Simulation summary

When Heusler TiMnCo$_2$ is calculated with r²SCAN, the unit cell volume is 200.0 Å³, the number of formula units Z is 4 and the volume per atom is 12.50 Å³.
We ran LDA on ScGe$_2$SbTe$_5$ in #156 and found that its unit cell volume is 250.3 Å³, its number of formula units Z is 1 and its volume per atom is 27.82 Å³.